Computed values

DFT (r2SCAN) run on CsBePO4 (cesium beryllium phosphate) (space group No. 62) finished: cell volume (28 atoms) = 397.6 Å³, volume per atom = 14.20 Å³
DFT (r2SCAN) run on MgScSe2 (space group No. 164) finished: cell volume (4 atoms) = 82.40 Å³
DFT (PBEsol) run on YAsO2S (space group P3m1) finished: cell volume = 75.15 Å³, number of atoms in the cell = 5, volume per atom = 15.03 Å³
DFT-LDA run on 4H-PbI2 (space group P63mc) finished: cell volume = 234.8 Å³, number of atoms in the cell = 6, volume per atom = 39.13 Å³
DFT (r2SCAN) run on Mn3Ni12Sb (space group No. 123) finished: cell volume = 184.8 Å³, number of formula units Z = 1
r²SCAN+U run on Sr4NiO5 (space group No. 82) finished: cell volume (Z = 2) = 309.6 Å³
DFT (r2SCAN) run on LaMg2TaO6 (space group No. 4) finished: cell volume (20 atoms) = 235.8 Å³, volume per atom = 11.79 Å³
DFT (r2SCAN) run on Mn8Si (space group No. 42) finished: cell volume (36 atoms) = 485.6 Å³, volume per atom = 13.49 Å³